{"formula": "Zn2O(SO4)", "sg": "C2/m", "case": "(001) slab, outermost layer O, subsurface S", "xc": "r²SCAN", "empty surface states below conduction bottom [eV]": 0.14, "tensile surface stress averaged over directions [N/m]": 1.1}
{"formula": "Ca2NbN3", "sg": "C2/c", "case": "(110) surface, ending in Ca over N and Ca", "xc": "r²SCAN", "empty surface states below conduction bottom [eV]": 0.23, "tensile surface stress averaged over directions [N/m]": 0.8}
{"formula": "Sr4Hf3O10", "sg": "I4/mmm", "case": "(001) slab, outermost layer O, subsurface Sr", "xc": "r²SCAN", "empty surface states below conduction bottom [eV]": 0.34, "tensile surface stress averaged over directions [N/m]": 1.5}